formula; symmetry; method; magnetocrystalline anisotropy field μ₀H_A [T]; dimensionless magnetic hardness (κ); spin magnetization μ₀M [T]
Fe3S; I-4; r²SCAN + SOC; 0.12; 0.17; 2.00